Calculated properties

## glassy LaAlO3, tin-for-aluminum substitution, site average, EF − EV = 0, elemental references: α-Sn, fcc Al
r²SCAN results
remark: the same calculation in HSE06 failed its lab check; a learned potential made the glass
defect formation energy E_f in the +1 charge state: 2.96 eV
defect formation energy E_f in the 0 charge state: 5.50 eV
defect formation energy E_f in the -1 charge state: 7.29 eV